Simulation summary

1. Th2CoSi2 (C2/m): r2SCAN field gradient Vzz (Co) 4.55 ×10²¹ V/m², field gradient's asymmetry (Co) 0.33, quadrupole coupling size (Co) 46.2 MHz, highest NQR line (Co) 9.79 MHz
2. BiZnCrO5 (P21/c, #14): r2SCAN+U field gradient Vzz (Bi) -46.3 ×10²¹ V/m², field gradient's asymmetry (Bi) 0.42, quadrupole coupling size (Bi) 472 MHz, highest NQR line (Bi) 77.6 MHz, field gradient Vzz (Zn) 4.26 ×10²¹ V/m², field gradient's asymmetry (Zn) 0.86